Simulation summary

| crystal | space group | theory | result | experiment |
|---|---|---|---|---|
| MnSO4 | Cmcm | r²SCAN+U and HSE06 | high-frequency dielectric constant 2.73; ionic dielectric constant 5.64; refractive index 1.65; birefringence Δn 0.012; electronic zero-frequency reflectivity R(0) 0.060; αel 6.35 Å³ per formula unit | - |
| Cs2CoCl4 | Pnma | hybrid DFT (HSE06) | high-frequency dielectric constant 2.65; refractive index 1.63; birefringence Δn 0.014; electronic zero-frequency reflectivity R(0) 0.057; αel 19.0 Å³ per formula unit | refractive index 1.579 (middle principal value) |